DFT results

formula & symmetry & system & method & remark & result \\
\hline
lithium orthoantimonate (Li3SbO4) & #13 & substitutional Tb impurity at the Li site, 2e position (0, 0.07, 0.25), grown under conditions most conducive to this defect & r²SCAN with HSE06 band edges & - & formation energy with Fermi level at valence band top (charge +2) -4.98 eV; formation energy with Fermi level at valence band top (charge 0) 3.68 eV \\
cryolite-type sodium hexafluoroscandate & - & F vacancy defect, 4e position (0.15, 0.18, 0.45), grown under conditions most conducive to this defect & r²SCAN with HSE06 band edges & - & formation energy with Fermi level at valence band top (charge +1) -6.31 eV; formation energy with Fermi level at valence band top (charge 0) 1.05 eV; formation energy with Fermi level at valence band top (charge -1) 9.39 eV \\
AgAlP2S6 & Fdd2 & Cl on S's site, site 16b at 0.03 0.27 0.66, in the growth that favours it most & r²SCAN with HSE06 band edges & - & formation energy with Fermi level at valence band top (charge +1) -0.22 eV; formation energy with Fermi level at valence band top (charge -1) 2.83 eV \\
CuMg2GaS4 & I-42m & Mg vacancy, in the growth that favours it most & r²SCAN with HSE06 band edges & further charges may be stable & formation energy with Fermi level at valence band top (charge +2) 2.18 eV; formation energy with Fermi level at valence band top (charge -1) 2.42 eV; formation energy with Fermi level at valence band top (charge -2) 3.96 eV \\